{"compound": "Br5Fr2NbSe", "space_group": "I4mm", "system": "neutral bromine antisite on the niobium site (BrNb), 36-atom cell, from the pure elements", "method": "r²SCAN+SOC", "remark": "doubtful: it includes the strain energy of another functional's geometry", "defect formation energy [eV]": 7.62}
{"compound": "Cu9In2Sc", "space_group": "C2/m", "system": "neutral copper vacancy (VCu) (site 3 of 3), 36-atom cell, from the pure elements", "method": "GGA-PBEsol", "defect formation energy [eV]": 1.06}
{"compound": "Sr2Au", "space_group": "Pnnm", "system": "neutral Sr interstitial, 24-atom cell, Au-rich", "method": "r²SCAN+SOC", "remark": "doubtful: it includes the strain energy of another functional's geometry", "defect formation energy [eV]": 1.68}
{"compound": "CGe5Si5Sn", "space_group": "Pmm2", "system": "neutral silicon vacancy (VSi) (site 1 of 5), 48-atom cell, from the pure elements", "method": "r²SCAN+SOC", "remark": "doubtful: it includes the strain energy of another functional's geometry", "defect formation energy [eV]": 2.64}
{"compound": "K3AgSn3Se8", "space_group": "P4/nbm", "system": "neutral Se vacancy, Se-rich", "method": "r2SCAN meta-GGA", "defect formation energy [eV]": 1.04}
{"compound": "HfNb2WN2", "space_group": "P4mm", "system": "neutral Hf vacancy, 24-atom cell, from the pure elements", "method": "r2SCAN meta-GGA", "defect formation energy [eV]": 3.49}
{"compound": "N12P6SZn4", "space_group": "I-43m", "system": "neutral phosphorus vacancy (VP), P-rich", "method": "r2SCAN meta-GGA", "defect formation energy [eV]": 8.60}
{"compound": "FeInO6Zn3", "space_group": "R3m", "system": "neutral copper interstitial defect (Cu_{i}), 33-atom cell, from the pure elements", "method": "r2SCAN meta-GGA", "remark": "not the ground state; doubtful: it includes the strain energy of another functional's geometry", "defect formation energy [eV]": 2.57}
{"compound": "Sb2Se4V", "space_group": "C2/m", "system": "neutral vanadium vacancy (Vac_{V}) (site 2 of 2), 28-atom cell, from the pure elements", "method": "PET-OMat-S (machine-learned potential)", "remark": "doubtful: it includes the strain energy of another functional's geometry", "defect formation energy [eV]": 0.48}
{"compound": "In3N8Sc5", "space_group": "Pmmm", "system": "neutral nitrogen vacancy (VN) (site 1 of 4), 32-atom cell, from the pure elements", "method": "N12", "remark": "doubtful: it includes the strain energy of another functional's geometry", "defect formation energy [eV]": 1.24}
{"compound": "HfLaP2", "space_group": "R-3m", "system": "neutral hafnium antisite on the lanthanum site (HfLa), 28-atom cell, from the pure elements", "method": "GGA-PBEsol", "defect formation energy [eV]": 1.42}
{"compound": "Bi4InSe7", "space_group": "P-3m1", "system": "neutral bismuth vacancy (VBi) (site 1 of 2), 36-atom cell, from the pure elements", "method": "DFT-LDA", "remark": "doubtful: it includes the strain energy of another functional's geometry", "defect formation energy [eV]": 0.87}
{"compound": "CuRh3", "space_group": "C2/m", "system": "neutral rhodium vacancy (VRh) (site 2 of 3), 32-atom cell, Cu-rich", "method": "HSE06 hybrid DFT", "remark": "doubtful: it includes the strain energy of another functional's geometry", "defect formation energy [eV]": 1.61}
{"compound": "HfV6Ga6", "space_group": "Immm", "system": "neutral Ga vacancy (7-fold site), 26-atom cell, from the pure elements", "method": "MACE-MPA-0 (machine-learned potential)", "defect formation energy [eV]": 2.58}
{"compound": "Ge4Pd2Sc3", "space_group": "C2/m", "system": "neutral palladium vacancy (VPd), 27-atom cell, from the pure elements", "method": "PET-MAD-S 1.6 (machine-learned potential)", "defect formation energy [eV]": 1.43}
{"compound": "AlSb", "system": "neutral aluminum vacancy (VAl), Al-rich", "method": "r²SCAN+rVV10", "defect formation energy [eV]": 3.17}
{"compound": "BaCuO7P2", "space_group": "P-1", "system": "neutral oxygen vacancy (VO) (site 2 of 7), 44-atom cell, from the pure elements", "method": "GGA-PBEsol", "defect formation energy [eV]": 4.12}
{"compound": "Mo4TaW3", "space_group": "Pmmm", "system": "neutral tantalum vacancy (VTa), 32-atom cell, from the pure elements", "method": "PET-OMAD-S (machine-learned potential)", "defect formation energy [eV]": 4.24}
{"compound": "Ga6Hf5", "space_group": "Cmmm", "system": "neutral hafnium vacancy (VHf) (site 1 of 3), 44-atom cell, Hf-rich", "method": "PET-OMAD-S (machine-learned potential)", "defect formation energy [eV]": 2.91}
{"compound": "Ga2In2S5Se", "space_group": "C2", "system": "neutral sulfur vacancy (VS) (site 1 of 3), 30-atom cell, from the pure elements", "method": "GGA-PBEsol", "defect formation energy [eV]": 1.32}
{"compound": "Mg5CdO6", "space_group": "C2/m", "system": "neutral Cd vacancy, Cd-rich", "method": "r2SCAN meta-GGA", "defect formation energy [eV]": 4.33}
{"compound": "MnPt12Ti3", "space_group": "P4/mmm", "system": "neutral platinum vacancy (VPt) (site 3 of 5), 32-atom cell, from the pure elements", "method": "r2SCAN meta-GGA", "defect formation energy [eV]": 2.09}
{"compound": "Ru4Sc3Si", "space_group": "P4/mmm", "system": "neutral scandium vacancy (VSc) (14-fold site), 32-atom cell, from the pure elements", "method": "r2SCAN meta-GGA", "defect formation energy [eV]": 4.73}
{"compound": "AlGa4InSb6", "space_group": "P2", "system": "neutral antimony vacancy (VSb) (next to 4 Ga), 24-atom cell, from the pure elements", "method": "r2SCAN meta-GGA", "remark": "doubtful", "defect formation energy [eV]": 2.92}
{"compound": "C2SnZr3", "space_group": "P63/mmc", "system": "neutral zirconium vacancy (VZr) (6-fold site), 36-atom cell, from the pure elements", "method": "HSE06 hybrid DFT", "remark": "doubtful: it includes the strain energy of another functional's geometry", "defect formation energy [eV]": 7.64}
{"compound": "AsAu3Ba2Sn4", "space_group": "P-4m2", "system": "neutral gold antisite on the tin site (AuSn) (site 1 of 3), 30-atom cell, from the pure elements", "method": "r2SCAN meta-GGA", "remark": "doubtful", "defect formation energy [eV]": 0.53}
{"compound": "Ca2IrPt3Si4", "space_group": "P-4m2", "system": "neutral silicon vacancy (VSi) (site 2 of 3), 30-atom cell, from the pure elements", "method": "r2SCAN meta-GGA", "defect formation energy [eV]": 1.30}
{"compound": "As5AuSr8", "space_group": "I-4", "system": "neutral arsenic vacancy (VAs) (site 2 of 2), 28-atom cell, from the pure elements", "method": "GGA-PBEsol", "defect formation energy [eV]": 2.95}
{"compound": "Au4Ba8Rh", "space_group": "R-3m", "system": "neutral barium vacancy (VBa) (3-fold site), 26-atom cell, from the pure elements", "method": "rev-vdW-DF2", "remark": "doubtful: it includes the strain energy of another functional's geometry", "defect formation energy [eV]": 1.72}
{"compound": "InMnTiS3", "space_group": "Cmcm", "system": "neutral Mn-on-Ti antisite, 36-atom cell, from the pure elements", "method": "DFT-LDA", "remark": "not the ground state; doubtful: it includes the strain energy of another functional's geometry", "defect formation energy [eV]": 2.90}
{"compound": "BaMg4Ge3", "space_group": "P4/mmm", "system": "neutral Mg-on-Ge antisite (8-fold site), 32-atom cell, from the pure elements", "method": "r2SCAN meta-GGA", "defect formation energy [eV]": 2.51}
{"compound": "Ge3Si4Sn", "space_group": "Cmm2", "system": "neutral germanium vacancy (VGe) (next to 1 Ge, 2 Si and 1 Sn), 32-atom cell, from the pure elements", "method": "DFT-LDA", "remark": "doubtful: it includes the strain energy of another functional's geometry", "defect formation energy [eV]": 2.80}